| crystal | space group | functional | unit cell volume [Å³] | number of formula units Z |
|---|---|---|---|---|
| Ga2PAs | Cm | PBEsol+D3(BJ) | 508.8 | 6 |